With DFT (r2SCAN), we obtain for Au2Ba in #191 a unscreened plasma energy of free electrons of 4.16 eV, a least unscreened plasma energy over polarisations of 3.20 eV, a lowest plasmon of 7.20 eV, a sunlight absorbed by an opaque piece of 53 %, a daylight through a 10 nm film of 37 % and a width of hyperbolic range of 0.00 eV. Calculations on MgRh3Ta2 in #123 with DFT (r2SCAN) yield a unscreened plasma energy of free electrons of 4.90 eV, a least unscreened plasma energy over polarisations of 4.21 eV, a lowest plasmon of 14.11 eV, a plasmonic quality −ε1/ε2 at 633 nm of 0.02, a sunlight absorbed by an opaque piece of 38 % and a daylight through a 10 nm film of 22 %. With DFT (r2SCAN), we obtain for Cu4RbSe3 in #123 a unscreened plasma energy of free electrons of 2.21 eV, a least unscreened plasma energy over polarisations of 1.09 eV, a lowest plasmon of 1.06 eV, a width of clear window above plasmon of 0.36 eV, a sunlight absorbed by an opaque piece of 74 % and a daylight through a 10 nm film of 73 %. With DFT (r2SCAN), we obtain for AuHf2Zn in #123 a unscreened plasma energy of free electrons of 5.48 eV, a least unscreened plasma energy over polarisations of 5.03 eV, a lowest plasmon of 13.93 eV, a plasmonic quality −ε1/ε2 at 633 nm of 0.25, a sunlight absorbed by an opaque piece of 40 % and a daylight through a 10 nm film of 37 %. Calculations on AgSnZn in #139 with DFT (r2SCAN) yield a unscreened plasma energy of free electrons of 7.39 eV, a least unscreened plasma energy over polarisations of 6.63 eV, a lowest plasmon of 12.43 eV, a plasmonic quality −ε1/ε2 at 633 nm of 1.0, a sunlight absorbed by an opaque piece of 21 % and a daylight through a 10 nm film of 17 %. Calculations on Au4Ba2GeIn3 in #115 with DFT (r2SCAN) yield a unscreened plasma energy of free electrons of 4.05 eV, a least unscreened plasma energy over polarisations of 2.40 eV, a lowest plasmon of 10.12 eV, a plasmonic quality −ε1/ε2 at 633 nm of 0.76, a sunlight absorbed by an opaque piece of 34 % and a daylight through a 10 nm film of 31 %. With DFT (r2SCAN), we obtain for CuGaPd4 in #65 a unscreened plasma energy of free electrons of 5.66 eV, a least unscreened plasma energy over polarisations of 4.92 eV, a plasmonic quality −ε1/ε2 at 633 nm of 0.60, a sunlight absorbed by an opaque piece of 34 %, a daylight through a 10 nm film of 30 % and a width of hyperbolic range of 0.00 eV. Calculations on Mo2V5 in #12 with DFT (r2SCAN) yield a unscreened plasma energy of free electrons of 5.07 eV, a least unscreened plasma energy over polarisations of 4.99 eV, a lowest plasmon of 10.92 eV, a plasmonic quality −ε1/ε2 at 633 nm of 0.05, a sunlight absorbed by an opaque piece of 34 % and a daylight through a 10 nm film of 16 %. Calculations on BaGeZn in #194 with DFT (r2SCAN) yield a unscreened plasma energy of free electrons of 1.87 eV, a least unscreened plasma energy over polarisations of 1.14 eV, a lowest plasmon of 10.65 eV, a sunlight absorbed by an opaque piece of 57 %, a daylight through a 10 nm film of 40 % and a width of hyperbolic range of 0.00 eV. Calculations on MgSr2 in #139 with DFT (r2SCAN) yield a unscreened plasma energy of free electrons of 3.87 eV, a lowest plasmon of 7.97 eV, a plasmonic quality −ε1/ε2 at 633 nm of 1.2, a sunlight absorbed by an opaque piece of 33 %, a daylight through a 10 nm film of 58 % and a width of hyperbolic range of 0.00 eV.